{"formula": "Ca₂V(PO₄)(P₂O₇)", "sg": "P2₁/c", "xc": "r²SCAN+U", "Curie point temperature [K]": 1.1, "mean-field transition temperature T_MF [K]": 1.9, "θ_CW [K]": 1.9, "bandwidth of spin-wave excitations [meV]": 0.97, "spin wave stiffness parameter D_sw [meV Å²]": 1.8, "exchange stiffness [pJ/m]": 0.01}
{"formula": "ZnMoF₅", "sg": "P2₁/c", "xc": "r²SCAN+U", "Curie point temperature [K]": 3.0, "mean-field transition temperature T_MF [K]": 7.7, "θ_CW [K]": 7.7, "bandwidth of spin-wave excitations [meV]": 2.7, "spin wave stiffness parameter D_sw [meV Å²]": 1.5, "exchange stiffness [pJ/m]": 0.02}
{"formula": "SrBiMnFeO₆", "sg": "R3", "xc": "r²SCAN+U", "Curie point temperature [K]": 144, "mean-field transition temperature T_MF [K]": 269, "θ_CW [K]": 209, "bandwidth of spin-wave excitations [meV]": 95}
{"formula": "Ca2SnMoO6", "sg": "P21/c", "xc": "r2SCAN", "Curie point temperature [K]": 18, "mean-field transition temperature T_MF [K]": 26, "θ_CW [K]": 26, "bandwidth of spin-wave excitations [meV]": 14, "spin wave stiffness parameter D_sw [meV Å²]": 23, "exchange stiffness [pJ/m]": 0.15}
{"formula": "CsMgMoF6", "sg": "Imma", "xc": "r²SCAN+U", "Curie point temperature [K]": 1.2, "mean-field transition temperature T_MF [K]": 4.3, "θ_CW [K]": 4.3, "bandwidth of spin-wave excitations [meV]": 1.4, "spin wave stiffness parameter D_sw [meV Å²]": 0.79, "exchange stiffness [pJ/m]": 0.01}
{"formula": "Y₄CoCr₃O₁₂", "sg": "P1̄", "xc": "r²SCAN+U", "Curie point temperature [K]": 165, "mean-field transition temperature T_MF [K]": 208, "θ_CW [K]": 22, "bandwidth of spin-wave excitations [meV]": 64, "spin wave stiffness parameter D_sw [meV Å²]": 428, "exchange stiffness [pJ/m]": 2.4}